Pd3Ge (space group Pm-3m) was studied in r2SCAN, where its avg. Bader charge (Pd) equals -0.17 e and its avg. Bader charge (Ge) equals 0.50 e.

Within r2SCAN, Ni2PdZn4 (space group I4/mmm) is found to have an elastic stiffness C11 of 153 GPa, an elastic stiffness C12 of 152 GPa, an elastic stiffness C13 of 116 GPa, an elastic stiffness C33 of 175 GPa, an elastic stiffness C44 of 85.4 GPa and an elastic stiffness C66 of 104 GPa.

Within r²SCAN, at 300 K with vibrations, Hf2Cr2C3 (space group C2/m) is found to have an equilibrium volume at 300 K (r2SCAN + phonons) of 11.91 A^3/atom.

BaCuPdF6 (space group C2) was studied in r²SCAN+U, where its Vzz at the Ba nucleus equals -6.35 ×10²¹ V/m², its electric field gradient asymmetry η at the barium nucleus equals 0.30, its unsigned quadrupole coupling constant (QCC) of Ba equals 36.3 MHz, its maximum barium nuclear quadrupole resonance (NQR) frequency equals 18.4 MHz, its Vzz at the Cu nucleus equals -25.9 ×10²¹ V/m² and its electric field gradient asymmetry η at the copper nucleus equals 0.01.

Within r2SCAN, Zr3Cu8 (space group Pnma) is found to have an avg. Bader charge (Zr) of 1.50 e and an avg. Bader charge (Cu) of -0.56 e.

Within PBEsol, Zr5Ru (100) (space group C2/m) (20.5 Å thick) is found to have a WF of 3.54 eV.

Within Boltzmann equation in r²SCAN, Ra3Ac(BO3)3 (space group R-3) (temperature: 300) is found to have an average phonon broadening relative to mode frequency at 300 K from the BTE with the r2SCAN functional of 14.10 %.

Within HSE06, the (210) surface of Na4OI2 (space group I4/mmm) (ending in Na4OI2 over Na4OI2, from the bulk band edges) is found to have a surface electron affinity χ of 1.40 eV.

Within r²SCAN+rVV10, C15H10O6Zn (space group P2/c) is found to have a b-axis hole effective mass of 4.3 m_e and a c-axis hole effective mass of 6.5 m_e.

Within r2SCAN, NbMo2Ga (space group P42/mmc) is found to have a principal plasma energy ratio ħω_p,mid/ħω_p,max of 0.85, a planar-surface αs of 38 %, a visible light transmission (VLT) at 10 nm film thickness of 16 %, a plasmonic figure of merit −ε′/ε″ at 633 nm of 0.00, a R at 633 nm of 56 % and a polarization contrast in reflectance at 633 nm of 1 points.

BaAl2GeO6 (space group R-3) was studied in SevenNet-l3i5 (machine-learned potential) (remark: without LO-TO splitting), where its highest phonon wavenumber at q = 0 (without LO–TO splitting) equals 650 1/cm.

Within rev-vdW-DF2, Ta2VSnSe8 (space group P3m1) (-1% uniaxial strain along [11-20]) is found to have a DOS near EF (about ±0.4 eV) of 0.521 states/eV per atom, a degree of spin polarisation around EF of 26.48 %, a largest atomic spin magnetic moment of 1.219 Bohr magnetons, an E(ε) − E(0) of 0.822 meV per atom and a uniaxial stress (tension positive) of -1.101 GPa.

Within r2SCAN, Ti4Nb2In (space group C2/m) is found to have an average atomic basin volume of titanium from Bader analysis of 14.6 Å3, an average atomic basin volume of niobium from Bader analysis of 21.6 Å3 and an average atomic basin volume of indium from Bader analysis of 26.2 Å3.

BaNiIO6 (space group P312) was studied in r2SCAN, where its VBM offset between the two spin channels equals 0.68 eV and its fully spin-polarised energy range at the bottom of the conduction band equals 0.94 eV.

Within r2SCAN, Ni2TiSi (space group Pnma) is found to have an E_f of -0.66 eV/atom.

Within r2SCAN, SrVS3 (100) (space group Cmc21) is found to have an E_vac − E_VBM of 4.91 eV.

Within r²SCAN+U, Gd7Ti8O26 (space group P1) is found to have a rigidity modulus of 67.5 GPa, an E of 172 GPa, a Poisson's ratio of 0.27, a crystal density of 5.90 g cm⁻³, a bulk modulus B of 123 GPa and an A^U of 0.29.

KAl9O14 (space group P21/c) was studied in r2SCAN, where its electron effective mass along a direction 19° from the reciprocal axis c* equals 0.47 m_e and its me* perpendicular to that axis equals 0.43 m_e.

Within r2SCAN, Ba2MgIrO6 (space group Fm-3m) (remark: without LO-TO splitting) is found to have a highest phonon wavenumber at q = 0 (without LO–TO splitting) of 743 1/cm.

SrF2(110)/Si2CN4(100) was studied in r²SCAN+rVV10 with HSE06 band edges, where its valence band offset Ev(SrF2) − Ev(Si2CN4) equals -2.57 eV and its conduction band offset Ec(SrF2) − Ec(Si2CN4) equals 0.728 eV.

Within r²SCAN+rVV10, ScI2 (space group P63mc) is found to have a ħω_p of 2.78 eV, an rms band velocity at the Fermi level of 3.51 ×10⁵ m/s, an interconnect figure of merit ρλ of 24.2 ×10⁻¹⁶ Ω m², a plasma frequency along the direction where it is lowest of 0.44 eV, a maximum plasma frequency of 3.39 eV and a ρλ along the most favorable axis of 16.5 ×10⁻¹⁶ Ω m².

Within PBEsol + spin-orbit coupling, Hf3Te2 (space group I4/mmm) is found to have an ωp (E ∥ a) of 3.5 eV and a plasma frequency ωp along c of 1.6 eV.

Rh3AgSn2 (space group C2/m) was studied in r2SCAN, where its E_f equals -0.34 eV/atom.

Cs3Ac2NpTe6 (space group C2/m) was studied in r²SCAN+rVV10, where its electron occupation of the 5f subshell per neptunium atom equals 4.2, its band center ε_5f − E_VBM of occupied Np states equals -0.44 eV, its electron occupation of the 5s subshell per tellurium atom equals 1.7, its band center ε_5s − E_VBM of occupied Te states equals -10.26 eV, its electron occupation of the 5p subshell per tellurium atom equals 4.7 and its band center ε_5p − E_VBM of occupied Te states equals -1.75 eV.